crystal, symmetry, method, result
Zr3SiO8, I-42m, r2SCAN, maximum phonon frequency 927 cm^-1; highest longitudinal-optic mode frequency at the Brillouin zone centre 927 cm^-1; ⟨ω_ph⟩ 423 cm^-1; Debye temperature θ_D from the average phonon frequency 811 K; maximum phonon gap 75 cm^-1; ZPVE 78.6 meV per atom
Sr2YNi9, "R-3m, no. 166", r2SCAN, volume per atom 14.9 Å3/atom